* hexagonal NiSb: DFT-LDA unit cell volume 66.26 Å³, number of formula units Z 2
* BiGaSe2Te (R3m): DFT-LDA conventional cell volume (hexagonal axes, Z = 3) 388.8 Å³
* tetragonal RbH₂PO₄: BLYP volume of the unit cell 455.0 Å³, number of formula units Z 4
* trigonal PbMgNiF₆ (P3̄1c, #163): r2SCAN+U unit cell volume (18 atoms) 252.9 Å³
* orthorhombic Hf₂Ti₅N₇ (Immm, #71): DFT (PBEsol) volume of the conventional unit cell (Z = 2) 278.5 Å³
* cubic CaZrF₆: r2SCAN meta-GGA volume of the unit cell 621.4 Å³, number of atoms in the cell 32
* rhombohedral Ag₅IO₆ (R3̄c, #167): r2SCAN0 cell volume V (hexagonal axes, 72 atoms) 972.7 Å³, volume per atom 13.51 Å³
* monoclinic Na₂UO₃(IO₃)₄ (C2, #5): r2SCAN meta-GGA unit-cell volume (44 atoms) 722.5 Å³
* cubic Zr₆PtIn (Pm3̄, #200): r2SCAN meta-GGA cell volume V (8 atoms) 169.5 Å³
* rhombohedral BaCa₂Zn₂Cd₂ (R3̄m, #166): PET-MAD-S 1.6 (machine-learned potential) unit-cell volume (hexagonal axes) 635.7 Å³, number of formula units Z 3
* tetragonal Ti₂Nb₂Ga (I4/mmm, #139): r2SCAN meta-GGA volume of the unit cell 171.0 Å³, number of formula units Z 2
* tetragonal TaNbS (P4mm, #99): r2SCAN+D3(BJ) unit cell volume 100.9 Å³, number of formula units Z 2, volume per atom 16.82 Å³